Calculated properties

We ran r²SCAN on strontium aluminate (SrAl$_2$O$_4$) [C2] and found that its centre wavenumber of the strongest Raman band is 459 cm⁻¹, its area percentage of the strongest Raman peak is 39, its absolute Raman scattering efficiency of the strongest line is 26 ×10⁻⁹ per cm per sr, its Raman efficiency summed over all modes is 66 ×10⁻⁹ per cm per sr and its average electronic dielectric constant is 2.75.
When Ge6 Nb5 Ti5 [Amm2] is calculated with r²SCAN, the Ge 4p orbital occupancy per atom is 3.0 and the occupied Ge 4p band centre relative to E$_F$ is -3.37 eV.
When Sr2CdPBi [Cmc21] is calculated with GGA-PBEsol, the atomic volume is 29.7 Å³ per atom.
When Mn2 Na1 O8 Rb3 [P$\bar{3}$m1] is calculated with r2SCAN+U shifted to the HSE06 gap, the RI (long-wavelength limit) is 1.89, the electronic contribution to the dielectric constant is 3.56, the refractive index at a wavelength of 589 nm is 2.06, the Δn(λ → ∞) is 0.068, the Δn(589 nm) is 0.143 and the energy at which direct absorption first reaches 1 per micrometre is 2.01 eV.
We ran r²SCAN on Ir3PtNi2 [P3m1] and found that its N(E) within ~0.4 eV of E$_F$ is 1.092 states/eV per atom, its spin polarization ratio near the Fermi energy is -18.05 % and its maximum spin magnetic moment on a single atom is 0.985 μ_B.
We ran r2SCAN + spin-orbit coupling on hole transport in Al1 O9 V3 [C2/c] (remark: The holes are so heavy that they may hop rather than move in bands, which the calculation assumes) and found that its thermoelectric power (TEP) at room temperature with doping of 1e+18 per cubic centimetre is 754 μV/K, its thermoelectric power (TEP) at room temperature with doping of 1e+19 per cubic centimetre is 556 μV/K, its thermoelectric power (TEP) at room temperature with doping of 1e+20 per cubic centimetre is 357 μV/K and its thermoelectric power (TEP) at room temperature with doping of 1e+21 per cubic centimetre is 152 μV/K.
We ran r²SCAN on Ge1 I2 Sr4 Te1 [P2/m] (uniaxial strain ∥ [100]: +3%) and found that its lowest zone-centre optic mode frequency (negative when imaginary) is 22.75 cm⁻¹.
When interstitial Ti diffusion in zinc-blende ZnTe (+1 charge state, unpaired electrons: 3) is calculated with RPA+ on r2SCAN's orbitals (remark: this method missed its lab check), the migration energy barrier for 3D percolation is 1.42 eV.